[r²SCAN] Sc3Zr2In3 in Immm: electron occupation of the 3d subshell per scandium atom = 1.8, mean energy of the filled scandium 3d states measured from the Fermi level = -1.30 eV, electron occupation of the 4d subshell per zirconium atom = 3.1, mean energy of the filled zirconium 4d states measured from the Fermi level = -1.21 eV, electron occupation of the 5s subshell per indium atom = 1.2, mean energy of the filled indium 5s states measured from the Fermi level = -5.84 eV
[r2SCAN with HSE06 band edges] HgZnS2 in Pmn21, interstitial S: number of unpaired electrons in the +2 charge state = 0.00, number of unpaired electrons in the +1 charge state = 1, number of unpaired electrons in the 0 charge state = 0.00
[r²SCAN] Pr2O2(CO3) in Cmcm (remark: 4f levels left out): hull distance = 0.0 meV per atom, D_calc = 5.55 g/cm3
[r2SCAN shifted to the HSE06 gap] erbium gold fluoride (Er2Au5F21) in P-1: principal refractive index at 589 nm (40° from b) = 1.65, principal refractive index at 589 nm (52° from b) = 1.72, index of refraction at 589 nm along a principal axis tilted 40° from a = 1.73
[PET-OMAD-S (machine-learned potential)] Pd-Ag-Cu compound Pd3AgCu2 in P4/mmm: bulk modulus B0 = 157 GPa
[HSE06+SOC] Ag2ZnGeS4 in Pmn21, holes: thermopower at 300 K for a doping level of 1e+18 cm⁻³ = 516 μV K⁻¹, thermopower at 300 K for a doping level of 1e+19 cm⁻³ = 321 μV K⁻¹, thermopower at 300 K for a doping level of 1e+20 cm⁻³ = 148 μV K⁻¹, thermopower at 300 K for a doping level of 1e+21 cm⁻³ = 60 μV K⁻¹
[r²SCAN] Sr2CaGeO in P4/mmm: magnitude of e²qQ/h at the Ca site = 4.74 MHz, highest-frequency Ca NQR line = 1.02 MHz, Vzz(Ge) = -4.83 ×10²¹ V/m², EFG asymmetry parameter η at the Ge site = 0.00, magnitude of e²qQ/h at the Ge site = 22.9 MHz, highest-frequency Ge NQR line = 3.82 MHz
[HSE06] magnesium iron platinum oxide (Mg2FePtO6) in R3: computed bandgap Eg for a single spin orientation = 3.75 eV
[r²SCAN] Sc-Hf-In compound Sc2HfIn3 in P4/mmm, Hf_In^{×} (next to 4 Hf, 4 In and 4 Sc), 24-atom cell, from the pure elements: ΔEf = 0.87 eV
[HSE06] Ca2Al2Sn2O9 in Pbcn, Al vacancy: E(2−/3−) - E_VBM = 3.14 eV, E_CBM - E(2−/3−) = 1.69 eV
[r²SCAN] calcium nickel iridium antimonide (Ca2NiIr3Sb4) in P-4m2: electron occupation of the 3d subshell per nickel atom = 9.0, mean energy of the filled nickel 3d states measured from the Fermi level = -1.71 eV, electron occupation of the 5d subshell per iridium atom = 8.4, mean energy of the filled iridium 5d states measured from the Fermi level = -2.96 eV, electron occupation of the 5s subshell per antimony atom = 1.6, mean energy of the filled antimony 5s states measured from the Fermi level = -10.40 eV
[r2SCAN+rVV10] Nb2SeS3 in R-3m: wavelength of the reflectance dip = 440 nm, reflectivity at the dip = 19 %